DFT results

## TaNbC2 in P4/mmm
optB86b-vdW results
unit cell volume: 44.99 Å³
number of formula units Z: 1

## AlAs2In3Sb2 in No. 115
LDA results
unit cell volume: 232.1 Å³
number of formula units Z: 1

## Ba2O7SrTi2 in No. 65
rigid-ion Morse (force field) results
unit cell volume (Z = 4): 667.2 Å³

## Sc2Co21B6 in Fm-3m
r2SCAN results
unit cell volume (116 atoms): 1168 Å³
volume per atom: 10.07 Å³